Calculated properties

r2SCAN+rVV10 predicts that PtTiS4 (C2/m) has an elastic constant C44 of 32.3 GPa, an elastic constant C55 of 17.2 GPa, an elastic constant C66 of 25.9 GPa, an elastic constant C15 of -4.2 GPa, an elastic constant C25 of -8.3 GPa and an elastic constant C35 of -25.2 GPa.
r2SCAN+rVV10 gives monoclinic bismuth antimonide (#10) a magnitude of the Sb quadrupole coupling constant of 98.4 MHz and a highest NQR transition frequency for Sb of 26.7 MHz.
r2SCAN+U predicts that rhombohedral Rb2NaVF6 (rubidium sodium vanadium fluoride) (#166) has a conduction-band density-of-states effective mass of 12 mₑ, an effective density of states for electrons at T = 300 K of 1.1e+21 per cm³, a ΔE to next CB (same spin) of 2.09 eV, a separation between E_c↑ and E_c↓ of 1.24 eV, an effective mass of holes of 33 mₑ and a valence-band density-of-states effective mass of 17 mₑ.
r²SCAN gives tetragonal Cd4TeSeS2 (#121) a NLO coefficient d_powder of 22.1 pm/V, a maximum second-order NLO coefficient d for co-polarized fundamental and SH waves of 30.2 pm/V and a Miller δ of 0.145 pm/V.
r²SCAN gives CoPtGe2 (P21/m) an unscreened plasma energy of the conduction electrons of 3.58 eV, a lowest principal unscreened plasma frequency of 2.34 eV, a ħω of the lowest plasmon of 19.50 eV, a solar absorptivity of the opaque material of 49 %, a visible light transmittance of a 10 nm film of 22 % and a spectral width of the hyperbolic regime of 0.00 eV.
r²SCAN predicts that Na2BaPu2O7 (I4/mmm) has an E_hull of 53 meV/atom, a cohesive energy (E_coh) of 5.36 eV/atom and a calculated density of 7.00 g/cm^3.
r2SCAN+rVV10 predicts that cubic Al4Sb3As (#215) has a G of 35 GPa and a modulus of elasticity of 87 GPa.
HSE gives α-potassium aluminum hydride a theoretical E_g of 6.2 eV.
r2SCAN+rVV10 predicts that triclinic AuPSe4 (#2) has a ⟨V_Bader⟩(Au) of 25.8 Å³, a ⟨V_Bader⟩(P) of 15.2 Å³ and a ⟨V_Bader⟩(Se) of 31.9 Å³.
r²SCAN predicts that monoclinic Sc3Zr2N4 (scandium zirconium nitride) (#12) has an ε″ (interband, 0.5 eV) of 42, an ε″ (interband, 0.75 eV) of 31, an ε″ (interband, 1 eV) of 25, an ε″ (interband, 1.25 eV) of 19, an ε″ (interband, 1.5 eV) of 15 and an ε″ (interband, 2 eV) of 12.
r2SCAN+D3(BJ)-ATM predicts that Pd3Pt3Ag2 (C2/m) has a D(E) averaged from about 0.4 eV below to about 0.4 eV above E_F of 0.892 states/eV per atom.
r2SCAN+U gives Ba4FeTa10O30 (Imm2) a number of 5p electrons per barium atom in filled states of 5.9, a band center ε_5p − E_VBM of occupied Ba states of -11.62 eV, a number of 3d electrons per iron atom in filled states of 6.2, a band center ε_3d − E_VBM of occupied Fe states of -3.37 eV, a number of 5d electrons per tantalum atom in filled states of 2.3 and a band center ε_5d − E_VBM of occupied Ta states of -4.76 eV.
HSE predicts that Fe on Cu's site in KBi2CuS4 (Cmc21) (remark: further charges may be stable) has a transition level ε(+/2+) measured from the VBM of 0.36 eV and a transition level ε(+/2+) measured down from the CBM of 1.14 eV.
r2SCAN+rVV10 gives orthorhombic Ti2Se5 (titanium selenide) (#63) an average volume per atom of 24 A^3/atom.
r2SCAN+U predicts that cubic Gd2V2O7 (gadolinium vanadium oxide) (#227) (remark: has imaginary modes; without LO-TO splitting) has a highest phonon wavenumber at q = 0 (without LO–TO splitting) of 724 cm^-1.
r2SCAN+rVV10 gives Pm-3n Nb3Ge(100) grown on Fd-3m YIr2(100) a work of separation of 5.43 J m-2, a shortest interatomic distance across the interface of 2.59 Å and a ΔΦ (Nb3Ge relative to YIr2) of -1.03 eV.
r2SCAN+rVV10 gives orthorhombic silver dicyanamide (#62) a ⟨q_Bader⟩(Ag) of 0.69 e, a ⟨q_Bader⟩(C) of 1.82 e and a ⟨q_Bader⟩(N) of -1.44 e.
r²SCAN predicts that MgGe(SO4)3 (R3c) has a wavenumber of the most intense infrared band of 949 cm^-1, an integrated molar absorption coefficient of the strongest IR band of 1992 km/mol, a total integrated IR intensity of 12830 km/mol and a highest polar longitudinal optical phonon frequency of 1350 cm^-1.
r2SCAN+rVV10 shifted to the HSE06 gap gives C14H12Cl6Si2 (P-1) a long-wavelength refractive index of 1.77, a high-frequency dielectric constant of 3.12, a n(589 nm) of 1.80, a double refraction at long wavelengths of 0.242, a refractive-index anisotropy at 589 nm of 0.271 and an Abbe value of 30.
r2SCAN, averaged at 300 K, over all directions predicts that BaCu2GeS4 (P3121) has an average hole effective mass of 1.24 mₑ.
r²SCAN gives YMg3Pd4 (P4/mmm) an EFG V_zz (Y) of 2.91 ×10²¹ V/m², a (V_xx − V_yy)/V_zz at the Y site of 0.00, an EFG V_zz (Pd) of 4.60 ×10²¹ V/m², a (V_xx − V_yy)/V_zz at the Pd site of 0.95, a magnitude of the Pd quadrupole coupling constant of 73.5 MHz and a highest NQR transition frequency for Pd of 19.6 MHz.
r2SCAN+rVV10 predicts that rhombohedral Cd4SeS3 (#160) has a conduction-band density-of-states effective mass of 0.14 mₑ, an effective density of states for electrons at T = 300 K of 1.3e+18 per cm³, an energy distance from the lowest conduction band to the next of 1.42 eV, an effective mass of holes of 1.0 mₑ, a valence-band density-of-states effective mass of 2.2 mₑ and an effective density of states in the valence band at 300 K of 8.1e+19 per cm³.
r²SCAN gives MnScInS3 (Pnma) a magnetization M of 0.0 Bohr magnetons per atom.
r²SCAN predicts that Heusler GdPd2In has a saturation magnetic polarisation J_s of 0.00 T, a magnitude of the spin polarization at the Fermi level of 0.00 % and a min(E_non-FM) − E_FM of -5 meV per magnetic atom.